celestine (strontium sulfate), interstitial O, under the most favorable growth conditions for the defect
functional: r2SCAN with HSE06 band edges
formation energy at the VBM for charge state +2: 1.55 eV
formation energy at the VBM for charge state +1: 2.13 eV
formation energy at the VBM for charge state 0: 3.60 eV
formation energy at the VBM for charge state -1: 7.32 eV
formation energy at the VBM for charge state -2: 10.81 eV

Li2TlBi (R-3m)
functional: r2SCAN+rVV10
magnetic moment: 0.00 μ_B/atom

La2Pt3SnSi4 (P-4m2), neutral Pt vacancy (5-fold site), 30-atom cell, from the pure elements
functional: r²SCAN
remark: doubtful
defect formation enthalpy ΔH_f: 2.10 eV

SbOSe (C2, #5)
functional: r2SCAN+rVV10
electric field gradient V_zz at Sb: -30.1 ×10²¹ V/m²
asymmetry parameter of the electric field gradient at Sb: 0.15
magnitude of e²qQ/h at the Sb site: 396 MHz
highest NQR transition frequency for Sb: 118 MHz
electric field gradient V_zz at O: 8.49 ×10²¹ V/m²
asymmetry parameter of the electric field gradient at O: 0.68

MnPt4Co2Ni2 (Immm)
functional: r²SCAN
formation energy per atom: -0.20 eV per atom

Ga2Ge2O7 (C2/m)
functional: r²SCAN
effective hole mass along a direction 37° from the a axis: 1.5 m_0
m_h* along b: 2.9 m_0
m_h* (37° from c*): 4.6 m_0

LiAgCaBr₄ (Imma, #74)
functional: r2SCAN+rVV10
energy above hull (E_hull): 22 meV atom⁻¹
cohesive energy of the solid: 3.43 eV per atom
crystal density: 4.07 g/cm3

ZnAl₂SnN₄ (I4̄, #82)
functional: GGA-PBEsol
remark: doubtful: two programs disagree under PBEsol
mean clamped-ion dielectric constant: 5.833
directionally averaged long-wavelength refractive index: 2.415

Ge₂Sn₂STe₃ (Pmmm, #47)
functional: rSCAN
remark: doubtful: it includes the strain energy of another functional's geometry
formation energy per atom: -0.12 eV per atom

rhombohedral perovskite BiAlO₃, Pb incorporated on the Bi sublattice, under the most favorable growth conditions for the defect
functional: r2SCAN with HSE06 band edges
remark: further charges may be stable
formation energy at the VBM for charge state 0: 1.22 eV
formation energy at the VBM for charge state -1: 2.37 eV

Hf2Au3 (I4/mmm)
functional: r²SCAN
V/N: 18.8 Å³ per atom

YAu₃B₂ (P6/mmm, #191), using the YIr₃B₂ cell parameters
functional: AM05
electronic density of states near the Fermi level (within about 0.2 eV): 0.475 states/eV per atom

NaTlIrF₆ (P3̄1c, #163)
functional: r²SCAN
energy above hull (E_hull): 29 meV atom⁻¹
cohesive energy of the solid: 3.82 eV per atom
crystal density: 5.41 g/cm3
ΔH_f (incl. SOC): -2.103 eV per atom

KNaS (Pnma, #62)
functional: r2SCAN+SOC
V/N: 34.3 Å³ per atom

BaCa (Fd3̄m, #227)
functional: HSE
calculated energy gap: 0.00 eV

MgAu₂Ga (P6₃/mmc, #194)
functional: r²SCAN
hyperbolic spectral bandwidth Δ(ħω): 0.00 eV
absorptive part ε_2 of the interband dielectric function averaged from 800 to 2500 nm: 20